Simulation summary

crystal	space group	method	highest polar longitudinal frequency [cm-1]
SrBe3O4	P-62c	r2SCAN	1109
MgHgZn2S4	I-42m	r2SCAN	400
MnO(OH)	Pnma	r2SCAN+U and HSE06	3115
SrCr2SnO6	R3	r2SCAN+U and HSE06	729